{"formula": "Au2ZnSnS4", "sg": "I-42m", "xc": "PET-OMat-S (machine-learned potential)", "volume of the unit cell [Å³]": 372.5, "number of atoms in the cell": 16}